DFT results

trigonal Ga2AlAsSb2 [P3m1, trigonal]
functional: GGA-PBEsol
cell volume per atom: 26.8 Å³ per atom

pyrochlore Sc2Si2O7 [Fd-3m, cubic], Co replacing Si
functional: r²SCAN, against HSE06's band edges
defect donor level below the conduction band edge: 4.69 eV
acceptor level above the VBM: 1.96 eV
min(ET − EV, EC − ET) for the deepest defect level: 1.96 eV
defect emission peak energy: 2.96 eV
classical capture barrier: 2.91 eV

La3Pd4Ge4 [Immm], Ge and Pd on each other's sites, charge: 0
functional: r²SCAN
antisite pair formation energy (nearby sites): 0.66 eV

monoclinic lead palladium chloride (Pb2PdCl6) [P21/c, monoclinic], valence-band holes
functional: HSE06 with spin–orbit coupling
maximum S²σ/τ at 300 K: 6.8 ×10¹⁰ W/(m K² s)
maximum S²σ/τ at 600 K: 11 ×10¹⁰ W/(m K² s)
maximum S²σ/τ at 900 K: 12 ×10¹⁰ W/(m K² s)

orthorhombic lithium manganese oxide (LiMnO2) [Pmmn, orthorhombic]
functional: r²SCAN+U
energy separation to the next valence band of the same spin: 0.45 eV

rhombohedral EuGe(BO3)2 [R-3, rhombohedral]
functional: r²SCAN
electron effective mass in the ab plane: 0.63 mₑ
electron m* (∥ c): 1.9 mₑ

monoclinic strontium silver tin fluoride (SrAg2SnF8) [P2/m, monoclinic]
functional: r²SCAN
convex hull distance ΔE_hull: 55 meV atom⁻¹
cohesive energy of the solid: 4.04 eV atom⁻¹
density: 5.27 g/cm^3
formation energy E_f calculated with spin–orbit coupling (SOC): -2.552 eV atom⁻¹

monoclinic strontium indium hafnium oxide (Sr2InHfO6) [P21/c, monoclinic]
functional: r²SCAN
E_form: -2.82 eV atom⁻¹

Sr3SSe2 [Immm], (010) surface, 12.3 Å film
functional: r²SCAN
surface energy σ: 0.42 J m⁻²

monoclinic Sr2Bi2O2S3 [C2/m, monoclinic]
functional: r²SCAN
me*[010]: 0.19 mₑ
electron m* at 17° relative to [101]: 0.86 mₑ
electron m* at 4° relative to [10−1]: 4.1 mₑ

amorphous Co72B23Ta5
functional: r²SCAN
remark: a learned potential made the glass; this method failed its lab check
phonon thermal conductivity at 300 K: 0.80 W/mK

MgS0.1875Se0.8125–InP heterointerface, coherently strained to (110)-oriented InP
functional: HSE06 with spin–orbit coupling
hole barrier from MgS0.1875Se0.8125 into InP: -1.458 eV
computed band gap of MgS0.1875Se0.8125: 3.602 eV
computed band gap of InP: 1.384 eV